First-principles data

[PBEsol] LiNi3H4 (Pm-3m): density = 6.358 g/cm³, mean distance to the nearest neighbour = 1.828 Å, lattice constant a = 3.656 Å, mean distance from Ni to its 6 nearest neighbours = 1.828 Å, mean distance from Li to its 6 nearest neighbours = 1.828 Å